Computed values

Crystal & Space group & Theory & Cell volume (Z = 2) [Å³] \\
\hline
Lu$_{2}$S$_{2}$Te & Immm & r²SCAN & 282.7 \\